Calculated properties

Cd2BeSeTe2 (P3m1) was studied in PET-OMat-S+D3(BJ) (machine-learned potential), where its unit cell volume (6 atoms) equals 168.5 Å³ and its volume per atom equals 28.08 Å³. Within DFT-PBE, TiMo2Al (P4/mmm) is found to have a unit cell volume of 63.45 Å³ and a number of formula units Z of 1. CdBe2S2Se (Imm2) was studied in r2SCAN+D4, where its volume of the conventional unit cell equals 217.2 Å³ and its number of formula units Z equals 2. HfZrMoRh (P4mm) was studied in mBEEF, where its conventional cell volume (4 atoms) equals 69.80 Å³. Within DFT-PBEsol, K2NbRuO6 (Fm-3m) is found to have a unit cell volume of 480.6 Å³ and a number of atoms in the cell of 40. Fr3K2H5 (C2/m) was studied in r2SCAN+rVV10, where its unit cell volume equals 568.8 Å³, its number of formula units Z equals 2 and its volume per atom equals 28.44 Å³. Within DFT-PBEsol, HgZn3S4 (P3m1) is found to have a unit cell volume of 165.4 Å³, a number of formula units Z of 1 and a volume per atom of 20.68 Å³. Within DFT-r2SCAN, La2Rh4Zn5In (Cmmm) is found to have a volume of the unit cell of 436.0 Å³ and a number of atoms in the cell of 24.